formula; space group; case; theory; volume [Å³ per atom]
SrPtGa; P-6m2; -; PET-OMAD-S (machine-learned potential); 23.6
InAl2N3; Cmc21; -; HSE; 11.8
TiV5Mo2; I4/mmm; -; r²SCAN; 14.3
Hf7B6C3; Cmmm; -; r²SCAN; 11.7
C7H14ClN10NdO6; P-1; -; r²SCAN+rVV10; 9.6
ordered Fe2TiSi0.5Ge0.5; P4/nmm; (2,2) superlattice; HSE; 11.4
Fr2CaTe2; Ibam; -; r²SCAN+rVV10; 50.6
SrSnSe2; Cm; -; HSE; 29.9
Ca4Mg2BiAsSb2; Pm; -; GGA-PBEsol; 28.0
NbMo4PtAl2; Pm; -; HSEsol+SOC; 15.1
Ni2Al2O5; Pmma; -; r²SCAN+U; 9.3
Ti2WRu; P4/mmm; -; r²SCAN; 15.1